With HSE06 hybrid DFT, we obtain for CaYPS (R3m, No. 160) a theoretical bandgap of 1.24 eV.
Calculations on A15 iron ((001)-plane biaxial strain: +1.2%) with GGA-PBEsol yield a softest optical mode frequency at q = 0 (negative if unstable) of 155.7 cm-1.